FeTa3S6 (P6322) was studied in r2SCAN, where its N(EF) including spin-orbit coupling equals 0.35 per eV per atom and its spin-orbit-corrected cohesive energy E_coh equals 5.63 eV per atom.

Fe2Pd3Pt2 (C2/m) was studied in r2SCAN, where its N(EF) including spin-orbit coupling equals 0.59 per eV per atom.

Within r2SCAN, MgRhCuAu (F-43m) is found to have a N(EF) including spin-orbit coupling of 0.23 per eV per atom.

Hf2Ag3Au (P4mm) was studied in r2SCAN, where its N(EF) including spin-orbit coupling equals 0.31 per eV per atom.